Calculated properties

r2SCAN+rVV10 gives RbCa4P3 (space group No. 166) a Fröhlich coupling constant for electrons of 2.66, a large electron polaron binding energy of 76.0 meV, a Fröhlich hole–LO-phonon coupling constant α of 3.46, a large-polaron binding energy Ep (holes) of 98.4 meV, an average energy of the polar LO modes of 28 meV and a zero-frequency permittivity ε(0) used in polaron modelling of 11.5. r2SCAN+rVV10 gives CsYTe2 (space group No. 194) a Fröhlich coupling constant for electrons of 1.53, a large electron polaron binding energy of 31.5 meV, a Fröhlich hole–LO-phonon coupling constant α of 1.96, a large-polaron binding energy Ep (holes) of 39.2 meV, an average energy of the polar LO modes of 20 meV and a zero-frequency permittivity ε(0) used in polaron modelling of 11.2. r2SCAN+rVV10 predicts that BiI2Br (space group No. 12) has a Fröhlich coupling constant for electrons of 2.88, a large electron polaron binding energy of 41.2 meV, a Fröhlich hole–LO-phonon coupling constant α of 5.91, an average energy of the polar LO modes of 14 meV and a zero-frequency permittivity ε(0) used in polaron modelling of 46.9. r2SCAN+rVV10 gives K2SiP2 (space group Ibam) a Fröhlich coupling constant for electrons of 1.65, a large electron polaron binding energy of 49.5 meV, a Fröhlich hole–LO-phonon coupling constant α of 2.18, a large-polaron binding energy Ep (holes) of 64.0 meV, an average energy of the polar LO modes of 30 meV and a zero-frequency permittivity ε(0) used in polaron modelling of 8.8. r2SCAN+rVV10 predicts that BaSc2Te4 (space group No. 62) has a Fröhlich coupling constant for electrons of 0.90, a large electron polaron binding energy of 23.3 meV, a Fröhlich hole–LO-phonon coupling constant α of 0.87, a large-polaron binding energy Ep (holes) of 23.0 meV, an average energy of the polar LO modes of 26 meV and a zero-frequency permittivity ε(0) used in polaron modelling of 18.1. r2SCAN+rVV10 gives Zn2SnSe4 (space group I-4) a Fröhlich coupling constant for electrons of 0.38, a large electron polaron binding energy of 9.8 meV, a Fröhlich hole–LO-phonon coupling constant α of 0.73, a large-polaron binding energy Ep (holes) of 18.9 meV, an average energy of the polar LO modes of 25 meV and a zero-frequency permittivity ε(0) used in polaron modelling of 10.4. r2SCAN gives NaBrF4 (space group I4/mcm) a Fröhlich coupling constant for electrons of 5.22, a large electron polaron binding energy of 252.6 meV, a Fröhlich hole–LO-phonon coupling constant α of 16.06, an average energy of the polar LO modes of 45 meV, a high-frequency relative permittivity used in polaron modelling of 2.45 and a zero-frequency permittivity ε(0) used in polaron modelling of 7.7. r2SCAN gives YAlO3 (space group No. 167) a Fröhlich coupling constant for electrons of 3.73, a large electron polaron binding energy of 257.4 meV, a phonon-renormalised electron mass (Fröhlich polaron) of 2.833 m₀ and a high-frequency relative permittivity used in polaron modelling of 3.95.